DFT results

the RPA on formation and cohesion (on r²SCAN's orbitals) gives Cl1 Te1 [C2/m] a cohesive energy by the RPA of 2.08 eV per atom and a formation energy by the RPA of -0.39 eV per atom.

the RPA on formation and cohesion (on r²SCAN's orbitals) predicts that half-Heusler LiCaAs [F-43m] has a cohesive energy by the RPA of 3.01 eV per atom.

the RPA on formation and cohesion (on r²SCAN's orbitals) gives Hf1 O3 Zn1 [R3̄c] a cohesive energy by the RPA of 5.85 eV per atom and a formation energy by the RPA of -2.88 eV per atom.

the RPA on formation and cohesion (on r²SCAN's orbitals) gives Heusler Co₂MnSi [Fm3̄m] a cohesive energy by the RPA of 4.20 eV per atom.

the RPA on formation and cohesion (on r²SCAN's orbitals) gives C₆H₄BO₂Br [C2/c] a cohesive energy by the RPA of 4.97 eV per atom and a formation energy by the RPA of -0.43 eV per atom.

the RPA on formation and cohesion (on r²SCAN's orbitals) gives Al1 N2 Zr3 [P6₃/mmc] a cohesive energy by the RPA of 6.49 eV per atom.

the RPA on formation and cohesion (on r²SCAN's orbitals) gives Ba2 Se2 Te1 [I4/mmm] a cohesive energy by the RPA of 3.97 eV per atom and a formation energy by the RPA of -1.86 eV per atom.

the RPA on formation and cohesion (on r²SCAN's orbitals) predicts that forsterite (Mg₂SiO₄) has a cohesive energy by the RPA of 5.59 eV per atom and a formation energy by the RPA of -3.15 eV per atom. As measured, it has a formation enthalpy of -2174 kJ/mol, or -3.2189 eV/atom (298 K).